compound	symmetry	theory	formation energy per atom [eV per atom]
Ag<sub>2</sub>LiRhH<sub>6</sub>	P-3m1	DFT-LDA	-0.15
LaLuSiO<sub>5</sub>	P2<sub>1</sub>/c	r2SCAN meta-GGA	-3.60
Mg3Cr2Al18	Fd-3m	r2SCAN meta-GGA	-0.09
BaSrFe<sub>4</sub>O<sub>8</sub>	P-31m	r2SCAN+U	-2.17
C<sub>26</sub>H<sub>36</sub>N<sub>2</sub>O<sub>12</sub>Zn<sub>3</sub>	P-1	r2SCAN+rVV10	-0.47
Cr<sub>3</sub>Al<sub>4</sub>Ga<sub>4</sub>	Cm	PET-OMat-S (machine-learned potential)	-0.07
RuSiO<sub>5</sub>	C2/m	r2SCAN+U	-1.69
Zr<sub>5</sub>MoN<sub>6</sub>	P-6m2	r2SCAN meta-GGA	-1.57